Computed values

crystal, space group, case, theory, remark, result
Ti3GeO8, "C222, No. 21", small electron polaron, DFT (r2SCAN), no self-trapped carrier was found, trapping energy 0.00 eV
Na3AsS4, P-421c, -, DFT (r2SCAN), -, electron mass (in the ab plane) 0.67 m_e; electron mass (along c) 0.64 m_e
Pd4Ag5, I4/mmm, -, DFT (r2SCAN), -, formation energy -0.07 eV per atom
CdSnGePAs, P1, "Te substituting for As, 1 in 7", PET-OMat-S (machine-learned potential), -, substitution energy 0.07 eV
YSc12Al3, "P4/mmm, No. 123", -, DFT (r2SCAN), -, shear modulus 38.0 GPa; Young's modulus 94.3 GPa; Poisson ratio 0.24; density 3.18 g/cm³; hydrostatic bulk modulus 60.2 GPa; universal anisotropy index 0.55
CuPtTe4, "P2/m, No. 10", -, r2SCAN+rVV10, -, formation energy -0.22 eV per atom
Sc3Ir2Sn3, "P-62m, No. 189", -, PET-OMat-S (machine-learned potential), -, lowest optical phonon at the zone centre (negative if imaginary) 86.53 cm⁻¹
ordered Mg0.75Cd0.25S, "Cmmm, No. 65", -, DFT (r2SCAN), -, volume 18.3 Å³ per atom
ZrTi2N4, "Fd-3m, No. 227", -, r2SCANh, -, formation energy -1.66 eV per atom
K3PaSn2S6, "C2/m, No. 12", "tin antisite on the potassium site, site 4g at 0 0.32 0, in the growth that favours it most", r2SCAN+rVV10 with HSE06 band edges, further charges may be stable, formation energy with Fermi level at valence band top (charge +1) -0.52 eV; formation energy with Fermi level at valence band top (charge 0) 0.98 eV
Y2Sc2Rh, "C2/c, No. 15", -, DFT (r2SCAN), -, log moment slope with log volume 1.29; hydrostatic bulk modulus 52.7 GPa
Ba3Nb2TiO9, P-3m1, -, DFT (r2SCAN), -, lattice constant a 5.750 Å; lattice constant c 7.046 Å
C5H5AgO4, "P21, No. 4", -, DFT (r2SCAN), -, r2SCAN gap without the coupling 3.55 eV
CaAl2O4, "P21/m, No. 11", "iron incorporated on the aluminum sublattice (site 1 of 2), 1 in 8", hybrid DFT (HSE06), -, lattice constant a 5.590 Å; lattice constant b 3.785 Å; lattice constant c 7.077 Å; mean distance from the doped site to its 6 nearest neighbours 2.010 Å; change in volume per atom 1.671 %
Rh on GaN(0001), -, -, r2SCAN with HSE06 band edges, this method failed its lab check, electron barrier 1.78 eV; hole barrier 1.38 eV
RhSBr, F-43m, -, r2SCAN shifted to the HSE06 gap, -, direct absorption at 589 nm 0.12 per μm; efficiency of an ideal solar cell 0.5 μm thick by direct absorption 16.3 %
PtSn4, Ccce, -, DFT (r2SCAN), -, rms displacement along one axis at 298 K (Pt) 0.086 Å; rms displacement along one axis at 298 K (Sn) 0.098 Å
Ta7Fe6B8, "P6/m, No. 175", -, DFT (r2SCAN), -, largest spin moment within a sphere 1.64 μB
PbAl(OH)2F3, P-1, -, r2SCAN+rVV10, -, vibrational free energy (50 K) 119 meV/atom; vibrational free energy (100 K) 117 meV/atom; vibrational free energy (200 K) 107 meV/atom; vibrational free energy (298 K) 91 meV/atom; vibrational free energy (600 K) 12 meV/atom; vibrational free energy (1000 K) -144 meV/atom
Ti5CuBi3, "P63/mcm, No. 193", -, r2SCAN+rVV10, -, magnetic moment 0.00 μB per atom
ThRh3(110)/PdS2(001) interface, -, -, r2SCAN+rVV10, this method failed a lab check: work of separation, work of separation 2.05 J/m²
TiIr6Al5, "Immm, No. 71", -, DFT (r2SCAN), -, reflectance (450 nm) 45 %; reflectance (550 nm) 42 %; reflectance (633 nm) 48 %; reflectance (650 nm) 48 %
"PdSi–Si(111) interface, with segregated Al", -, -, r2SCAN with HSE06 band edges, this method failed its lab check, electron barrier 0.64 eV; hole barrier 0.48 eV
ZrCuGe2, "P4/nmm, No. 129", (0 0 1) surface, DFT (r2SCAN), -, work function 4.88 eV